DFT results

Formula, Space group, Theory, Result
hexagonal ThGaAl, #187, r2SCAN+rVV10, unit cell volume 67.50 Å³; number of atoms in the cell 3
trigonal LaNi2As2, #164, DFT-r2SCAN, unit cell volume (5 atoms) 94.51 Å³
monoclinic SnPbGe3Si3, #6, DFT-r2SCAN, unit cell volume (8 atoms) 200.7 Å³
monoclinic Lu4HfTi3O14, #9, r2SCAN+U, unit cell volume 1045 Å³; number of formula units Z 4
monoclinic LiCa2Nb3O10, #14, DFT-HSE06, unit cell volume (Z = 4) 826.9 Å³; volume per atom 12.92 Å³
trigonal GeHgS2, #156, DFT-r2SCAN, unit cell volume 95.03 Å³; number of atoms in the cell 4
monoclinic FeCo3Pt, #11, PET-OMat-S (machine-learned potential), unit cell volume (Z = 2) 121.4 Å³
cubic CaB6, #221, optB86b-vdW, unit cell volume (7 atoms) 70.77 Å³
monoclinic BiGaSe3, #12, r2SCAN+rVV10, unit cell volume 554.8 Å³; number of formula units Z 4
Ag2CdSnTe4, I-42m, DFT-HSE06, unit cell volume (16 atoms) 545.7 Å³
cubic Hf3TiCN3, #221, DFT-PBEsol, unit cell volume 89.22 Å³; number of formula units Z 1
ZrTa2W, P4/mmm, DFT-PBEsol, unit cell volume 72.44 Å³; number of formula units Z 1; volume per atom 18.11 Å³